Crystal  Symmetry  Functional  Electron-phonon coupling λ
BaPt3Ge  P4mm, no. 99  linear response in PBEsol  0.15
antifluorite Be2B  Fm-3m  linear response in PBEsol  0.54